Computed values

Task: estimate the r2SCAN meta-GGA result for YIr3Ga2 (P6/mmm).
Answer: distance between the nearest iridium and gallium atoms 2.50 Å and distance between the nearest yttrium and gallium atoms 3.20 Å

Task: estimate the r2SCAN meta-GGA result for Pd2CuIn4 (R-3m, #166).
Answer: distance between the nearest palladium and copper atoms 2.57 Å, distance between the nearest palladium and indium atoms 2.70 Å and distance between the nearest copper and indium atoms 2.77 Å

Q: What does r2SCAN meta-GGA give for CaPb(BO3)2 (R-3, #148)?
A: The distance between the nearest boron and oxygen atoms is 1.38 Å, the distance between the nearest lead and oxygen atoms is 2.18 Å and the distance between the nearest calcium and oxygen atoms is 2.36 Å.

Task: estimate the r2SCAN+rVV10 result for C5H6ClN3 (P21/c, #14).
Answer: distance between the nearest hydrogen and nitrogen atoms 1.02 Å, distance between the nearest carbon and hydrogen atoms 1.08 Å, distance between the nearest carbon and nitrogen atoms 1.34 Å, C–C nearest-neighbor distance 1.37 Å and distance between the nearest carbon and chlorine atoms 1.74 Å

Task: estimate the r2SCAN+rVV10 result for LaAlBr (R-3m, #166).
Answer: Al–Al nearest-neighbor distance 2.55 Å and distance between the nearest lanthanum and bromine atoms 3.09 Å

Q: What does r2SCAN meta-GGA give for Cs2Al2O(PO4)2 (P-1)?
A: The distance between the nearest phosphorus and oxygen atoms is 1.49 Å, the distance between the nearest aluminum and oxygen atoms is 1.69 Å and the distance between the nearest cesium and oxygen atoms is 2.99 Å.

Q: What does r2SCAN+rVV10 give for Rb2LaBiSe4 (P2/m, #10)?
A: The distance between the nearest bismuth and selenium atoms is 2.97 Å, the distance between the nearest lanthanum and selenium atoms is 3.01 Å and the distance between the nearest rubidium and selenium atoms is 3.41 Å.

Task: estimate the r2SCAN+rVV10 result for MnPd2Te3 (P21/m, #11).
Answer: distance between the nearest palladium and tellurium atoms 2.62 Å and distance between the nearest manganese and palladium atoms 2.82 Å

Q: What does r2SCAN meta-GGA give for MgFe6Ge4 (R-3m, #166)?
A: The Fe–Fe nearest-neighbor distance is 2.48 Å, the distance between the nearest iron and germanium atoms is 2.50 Å and the distance between the nearest magnesium and germanium atoms is 2.60 Å.

Task: estimate the r2SCAN meta-GGA result for MgMn3Pd6 (P-1, #2).
Answer: distance between the nearest manganese and palladium atoms 2.63 Å, distance between the nearest magnesium and palladium atoms 2.68 Å and Pd–Pd nearest-neighbor distance 2.72 Å

Task: estimate the r2SCAN meta-GGA result for MgPtAu (Cm, #8).
Answer: distance between the nearest magnesium and platinum atoms 2.74 Å, distance between the nearest magnesium and gold atoms 2.78 Å and distance between the nearest platinum and gold atoms 2.79 Å

Task: estimate the r2SCAN meta-GGA result for LaFeSn2 (P-1).
Answer: distance between the nearest iron and tin atoms 2.55 Å and distance between the nearest lanthanum and iron atoms 3.24 Å

Q: What does r2SCAN+rVV10 give for TlMnSbS3 (P21/m)?
A: The distance between the nearest manganese and sulfur atoms is 2.39 Å, the distance between the nearest antimony and sulfur atoms is 2.45 Å and the distance between the nearest thallium and sulfur atoms is 3.13 Å.

Task: estimate the r2SCAN+rVV10 result for Pt2Bi3 (R-3c, #167).
Answer: distance between the nearest platinum and bismuth atoms 2.74 Å

Q: What does r2SCAN+rVV10 give for TaSe3 (tantalum triselenide) (P21/m, #11)?
A: The Se–Se nearest-neighbor distance is 2.39 Å and the distance between the nearest tantalum and selenium atoms is 2.62 Å.

Task: estimate the r2SCAN meta-GGA result for Ba3WO6 (tribarium tungstate) (C2/m, #12).
Answer: distance between the nearest tungsten and oxygen atoms 1.93 Å and distance between the nearest barium and oxygen atoms 2.58 Å

Task: estimate the r2SCAN meta-GGA result for Ir6ZnGa5 (Immm, #71).
Answer: distance between the nearest iridium and gallium atoms 2.59 Å and distance between the nearest iridium and zinc atoms 2.63 Å

Task: estimate the r2SCAN+U+rVV10 result for RbPuTiCl6 (C2/c, #15).
Answer: distance between the nearest titanium and chlorine atoms 2.54 Å, distance between the nearest plutonium and chlorine atoms 2.72 Å and distance between the nearest rubidium and chlorine atoms 3.22 Å

Q: What does r2SCAN+U give for RbLaPuCl6 (P-31c)?
A: The distance between the nearest lanthanum and chlorine atoms is 2.81 Å, the distance between the nearest plutonium and chlorine atoms is 2.87 Å and the distance between the nearest rubidium and chlorine atoms is 3.32 Å.

Q: What does r2SCAN meta-GGA give for ScZn3 (Cmcm)?
A: The Zn–Zn nearest-neighbor distance is 2.62 Å and the distance between the nearest scandium and zinc atoms is 2.82 Å.

Task: estimate the r2SCAN meta-GGA result for NbVMo2 (P4/mmm, #123).
Answer: distance between the nearest vanadium and molybdenum atoms 2.69 Å and distance between the nearest niobium and molybdenum atoms 2.76 Å

Q: What does r2SCAN+rVV10 give for FrYZnSe3 (Cmcm, #63)?
A: The distance between the nearest zinc and selenium atoms is 2.43 Å, the distance between the nearest yttrium and selenium atoms is 2.86 Å and the distance between the nearest francium and selenium atoms is 3.68 Å.

Q: What does r2SCAN+rVV10 give for NaLiIn2Cl4 (P1)?
A: The distance between the nearest lithium and chlorine atoms is 2.36 Å, the distance between the nearest sodium and chlorine atoms is 2.63 Å and the distance between the nearest indium and chlorine atoms is 2.78 Å.

Q: What does r2SCAN meta-GGA give for Pd2RhSb (F-43m, #216)?
A: The Pd–Pd nearest-neighbor distance is 2.74 Å, the distance between the nearest palladium and rhodium atoms is 2.74 Å and the distance between the nearest palladium and antimony atoms is 2.74 Å.

Task: estimate the r2SCAN meta-GGA result for HfZrRh (P4/nmm, #129).
Answer: distance between the nearest hafnium and rhodium atoms 2.83 Å and distance between the nearest zirconium and rhodium atoms 2.85 Å

Task: estimate the r2SCAN meta-GGA result for BiZn2VO6 (P-1, #2).
Answer: distance between the nearest vanadium and oxygen atoms 1.68 Å, distance between the nearest zinc and oxygen atoms 1.92 Å and distance between the nearest bismuth and oxygen atoms 2.11 Å

Task: estimate the r2SCAN+rVV10 result for Mg3Si2O5(OH)4 (P63cm, #185).
Answer: distance between the nearest hydrogen and oxygen atoms 0.96 Å, distance between the nearest silicon and oxygen atoms 1.59 Å and distance between the nearest magnesium and oxygen atoms 2.01 Å

Task: estimate the r2SCAN meta-GGA result for Nd3ReO7 (Cmcm, #63).
Answer: distance between the nearest rhenium and oxygen atoms 1.96 Å and distance between the nearest neodymium and oxygen atoms 2.29 Å

Q: What does r2SCAN+U give for NaPu2Br6 (R3)?
A: The distance between the nearest sodium and bromine atoms is 2.94 Å and the distance between the nearest plutonium and bromine atoms is 2.95 Å.

Q: What does r2SCAN meta-GGA give for Ta8Nb3 (C2/m, #12)?
A: The distance between the nearest tantalum and niobium atoms is 2.82 Å.

Task: estimate the r2SCAN meta-GGA result for Sc3Ir4Ga (R-3m, #166).
Answer: distance between the nearest scandium and iridium atoms 2.67 Å and distance between the nearest iridium and gallium atoms 2.72 Å

Task: estimate the r2SCAN+rVV10 result for MnTaS4 (C2/m).
Answer: distance between the nearest manganese and sulfur atoms 2.39 Å and distance between the nearest tantalum and sulfur atoms 2.41 Å